1. Mg4PtPdGe2 (space group P-6m2): HSE calculated bandgap 0.00 eV
2. Mg3ZnO4 (space group Pm-3m): HSE calculated bandgap 4.21 eV